With r2SCAN, we obtain for the ScHfSi$_{2}$ (110) surface (space group Amm2) a workfunction of 4.1 eV.
Calculations on Sb2OSe2 (space group C2/m) with Boltzmann equation in r2SCAN+rVV10 yield an off-diagonal fraction κ$_{OD}$/κ$_{L}$ at 300 K (BTE, r2SCAN) of 10.00 %, a lattice thermal conductivity anisotropy ratio κ$_{max}$/κ$_{min}$ at 300 K (BTE, r2SCAN) of 6.04, a r2SCAN BTE phonon thermal conductivity κ$_{ph}$ in the direction of poorest heat conduction at 300 K of 0.74 W m-1 K-1, a ⟨Γ/ω⟩ (phonon BTE, r2SCAN, 300 K) of 5.50 % and a directionally averaged lattice thermal conductivity κ$_{L}$ at 300 K from the r2SCAN phonon BTE of 2.12 W m-1 K-1.
Calculations on N at the Te position in Zn$_{3}$TeS$_{2}$ (space group Cc) (at the chemical potential limit most favorable to the defect) with r2SCAN with HSE06 band edges yield a ΔH$_{f}$ (E$_{F}$ = E$_{VBM}$ + E$_{g}$/2) of 1.69 eV.
Calculations on C15 TiCo$_{2}$ (space group Fd-3m) with r2SCAN yield a magnetic moment per atom of 0.7 μB/atom.
Calculations on the (110) surface of Sc4CoCu3 (space group P4/mmm) (8.9 Å film) with HISS yield a DOS spin polarization near E$_{F}$ of 1.21 % and a max. atomic spin moment m$_{s}$ of 1.699 μB.
Calculations on V$_{2}$RuN (space group P6$_{3}$/mmc) with r2SCAN yield an E$_{form}$ of -0.8 eV atom⁻¹.
With r2SCAN, we obtain for Nb$_{2}$Mo$_{3}$ (space group I4/mmm) a free-carrier plasma energy without interband screening of 7.21 eV, a minimum Drude plasma frequency over polarization directions of 6.71 eV, a lowest plasmon frequency of 11.11 eV, a quasi-static Q$_{LSPR}$ (−ε$_{1}$/ε$_{2}$) at 633 nm of 0.11, an opaque-surface solar absorptance α$_{sol}$ of 33 % and a VLT (10 nm film) of 15 %.
With r2SCAN, we obtain for EuTa$_{2}$S$_{6}$ (space group P2$_{1}$/c) a volumetric mass density of 5.68 g/cm3, a decomposition energy ΔE$_{d}$ (compound minus competing phases) of -3 meV atom⁻¹, a cohesive energy (E$_{coh}$) of 5.39 eV atom⁻¹ and a DOS at the Fermi level of 0.53 per eV per atom.